Calculated properties

Ir(111) on Si-ended RuSi(111) by r2SCAN+rVV10 -> metal–substrate distance 1.85 Å
Ru(0001) on LiF(110) (rock salt structure) by r2SCAN+rVV10 -> metal–substrate distance 2.48 Å
Zn(0001) on SrHfO3(001) (orthorhombic perovskite structure) by r2SCAN+rVV10 -> metal–substrate distance 2.42 Å
Pd(111) on MoB2(10−14) (rhombohedral MoB2 structure) by r2SCAN+rVV10 -> metal–substrate distance 1.91 Å
Ru(0001) on ZnF2(100) (rutile structure) by r2SCAN+rVV10 -> metal–substrate distance 1.99 Å
Sr(001) on Mo₂C(101) by r2SCAN+rVV10 -> metal–substrate distance 1.99 Å
Be(0001) on LiF(110) by r2SCAN+rVV10 -> metal–substrate distance 2.18 Å
Ni(001) on Ca-ended CaZrO₃(010) by r2SCAN+rVV10 -> metal–substrate distance 2.20 Å
Co(0001) on CaO(110) by r2SCAN+rVV10 -> metal–substrate distance 2.35 Å
Ag(111) on LaGaO₃(120) by r2SCAN+rVV10 -> metal–substrate distance 2.00 Å
RuAl(110) on TeO₂(100) by r2SCAN+rVV10 -> metal–substrate distance 1.15 Å
Re(0001) on GeO2(0001) (quartz structure) by r2SCAN+rVV10 -> metal–substrate distance 2.11 Å